Computed values

hexagonal NiMoP2 (space group P63/mmc) by MACE-MPA-0 (machine-learned potential) -> cell volume (Z = 2) 106.4 Å³
rhombohedral KRb2TlCl6 (space group R-3) by GGA-PBEsol -> cell volume (hexagonal axes) 968.7 Å³, number of atoms in the cell 30